First-principles data

formula  space group  system  method  remark  net magnetic moment μ [μB per atom]
CrMnAs2  Pmn21  +0.5% (100) biaxial strain  DFT-HSE06  doubtful: it relaxed to a cell whose proportions differ from the given one's by over 8%  1.75
RbFeI3  P63/mmc  UUDD spin arrangement  LDA (VWN)  -  0.00